DFT (r2SCAN) run on rhombohedral Ni3Se2 (R32) finished: reflectance at 450 nm = 51 %, reflectance at 550 nm = 60 %, reflectance at 633 nm = 63 %, reflectance at 650 nm = 63 %
hybrid DFT (HSE06) run on trigonal MnZrBr6 (P-31c) finished: calculated band gap Eg = 3.38 eV
DFT (LDA) run on trigonal GaAl2B5N8 (P3m1) finished: electronic DOS in a window of about ±0.4 eV centered on the Fermi energy = 0.083 states/eV per atom
r2SCAN+D3(BJ) run on monoclinic Hf2Zr2Se7Te (Pm) finished: cell length a = 6.563 Å, b-axis length = 3.793 Å, length of lattice vector c = 12.60 Å, crystal density = 6.461 g/cm^3, average nearest-neighbor distance = 2.684 Å, angle between the a and c axes of the conventional cell = 90.13 deg
r2SCAN+rVV10 and r2SCAN run on triclinic BaAu2SnSe3S (P1) finished: ν of the strongest IR band = 322 cm^-1, infrared intensity IIR of the strongest IR-active phonon = 214 km/mol, sum of IR intensities = 1052 km/mol, ωLO,max = 333 cm^-1
hybrid DFT (HSE06) run on tetragonal PtCuZn (I4mm) finished: calculated band gap Eg = 0.00 eV
DFT (r2SCAN) run on Mg2PdAu (P4/mmm) finished: formation energy from the elements = -0.67 eV atom⁻¹
hybrid DFT (HSE06) run on RbLiScBr5 (C2/c) finished: calculated band gap Eg = 4.29 eV
DD-RSH-CAM run on monoclinic LuNbO4 (P2/c), W replacing Nb (remark: further charges may be stable) finished: E(+/0) - E_VBM = 4.03 eV, E_CBM - E(+/0) = 1.99 eV
r2SCAN with HSE06 band edges run on tetragonal Cu2AlBSe4 (I-4), Be replacing B, growth conditions most conducive to defect formation finished: formation energy E_f of the defect with charge 0 for a Fermi level at the top of the valence band = 0.54 eV, formation energy E_f of the defect with charge -1 for a Fermi level at the top of the valence band = 0.64 eV
PBEsol+DMFT run on trigonal VPt3Te8 (P-3m1), neutral Te monovacancy (site 1 of 4), cell size N_atoms = 36 finished: largest paramagnetic-state d-shell local moment at long times = 2.602 Bohr magnetons, largest instantaneous d-shell magnetic moment = 2.928 Bohr magnetons
r2SCAN+rVV10 with HSE06 band edges run on Ag2ZnSnTe4 (I-4), Al on Sn's site, in the growth that favours it most finished: formation energy E_f of the defect with charge 0 for a Fermi level at the top of the valence band = 0.41 eV, formation energy E_f of the defect with charge -1 for a Fermi level at the top of the valence band = 0.46 eV
DFT (r2SCAN) run on orthorhombic Ca3Pd7P2 (Cmmm) finished: ε″ (interband, 3 eV) = 9.2, ε″ (interband, 5 eV) = 4.4
hybrid DFT (HSE06) run on orthorhombic CuAsTe (Pnma) finished: calculated E_gap with SO coupling = 0.00 eV
hybrid DFT (HSE06) run on orthorhombic Ga2AlN3 (Imm2), N self-interstitial finished: E(2+/+) - E_VBM = 0.27 eV, E_CBM - E(2+/+) = 3.50 eV, E(+/0) - E_VBM = 2.31 eV, E_CBM - E(+/0) = 1.46 eV, E(0/−) - E_VBM = 2.63 eV, E_CBM - E(0/−) = 1.14 eV
DFT (r2SCAN) run on hexagonal Fr3Rh2H9 (P6_3/mmc) finished: formation energy from the elements = -0.32 eV atom⁻¹
DFT (r2SCAN) run on Chevrel-phase NaMo6Se8, S replacing Se (next to 4 Mo), sublattice concentration 1/16 finished: electronic DOS in a window of about ±0.4 eV centered on the Fermi energy = 0.487 states/eV per atom
rev-vdW-DF2 run on orthorhombic Sc2Se3 (Pnma) (remark: without LO-TO splitting) finished: highest Γ-point phonon frequency = 269 cm^-1
DFT (r2SCAN) run on Au3ScO6 (P-1) finished: volume per atom = 13.5 Å3/atom
DFT (r2SCAN) run on cubic Na3BiO3 (I-43m) finished: pressure derivative of the band gap = -12.1 meV/GPa, calculated volumetric deformation potential of the energy gap = 0.55 eV, calculated volume deformation potential of the minimum direct band gap = 0.37 eV, modulus of hydrostatic compression = 45.0 GPa
r2SCAN+rVV10 run on triclinic Ca(H2PO4)2·H2O (P-1) finished: calculated electronic band gap of a single layer = 5.96 eV, calculated monolayer direct band gap = 5.98 eV
r2SCAN+rVV10 run on trigonal CsKZrCl6 (P-31c) finished: EFG Vzz (Cs) = 2.97 ×10²¹ V/m², EFG asymmetry parameter η at the Cs site = 0.00, Cs quadrupolar coupling constant CQ (absolute value) = 0.246 MHz, highest nuclear quadrupole resonance frequency of cesium = 0.053 MHz, EFG Vzz (K) = 1.04 ×10²¹ V/m², EFG asymmetry parameter η at the K site = 0.00
DFT (r2SCAN) run on hexagonal AmRe3O12 (P6_3/m) finished: number of electrons in occupied 6d states per Am atom = 1.1, barycentre of the filled part of the Am 6d band referenced to the valence band edge Ev = -5.21 eV, number of electrons in occupied 5f states per Am atom = 6.1, barycentre of the filled part of the Am 5f band referenced to the valence band edge Ev = -0.45 eV, number of electrons in occupied 5d states per Re atom = 3.8, barycentre of the filled part of the Re 5d band referenced to the valence band edge Ev = -5.95 eV
hybrid DFT (HSE06) run on monoclinic Cs3P2 (C2/c) finished: maximum absolute site-projected moment within P spheres = 0.14 Bohr magnetons